Simulation summary

- BaZn3O4 in Pmn21: r²SCAN volume of the unit cell 226.9 Å³, number of formula units Z 2
- (SOBr2)(SO2Cl2) in P1: r2SCAN+D4 conventional cell volume (Z = 1) 224.3 Å³
- ThOs2P2 in Pnma: r²SCAN cell volume (20 atoms) 331.8 Å³
- Sr3SnSe in P3m1: GGA-PBEsol volume of the conventional unit cell 185.9 Å³, number of atoms in the cell 5, volume per atom 37.17 Å³
- Li2Rh3As in P4/nmm: r²SCAN conventional cell volume (12 atoms) 149.2 Å³
- SrBaHf2O6 in P4/mmm: GGA-PBEsol unit cell volume 142.0 Å³, number of formula units Z 1
- InGa3Al2Sb6 in P3m1: BLYP cell volume 398.2 Å³, number of formula units Z 1, volume per atom 33.19 Å³
- CdSnGe2O6 in R3: LDA (remark: doubtful: it relaxed to a cell whose proportions differ from the given one's by over 8%) cell volume V (hexagonal axes, 30 atoms) 364.8 Å³